SrAgGa2Ge (Imm2) / r²SCAN / mean Bader basin volume V_Bader of Sr: 19.2 Å^3 / mean Bader basin volume V_Bader of Ag: 22.2 Å^3 / mean Bader basin volume V_Bader of Ga: 20.1 Å^3 / mean Bader basin volume V_Bader of Ge: 24.6 Å^3
NaBaFeH6 (F-43m) / r²SCAN / energy above the ground-state hull: 31 meV per atom / cohesive energy (E_coh): 2.75 eV per atom / density ρ: 3.30 g/cm³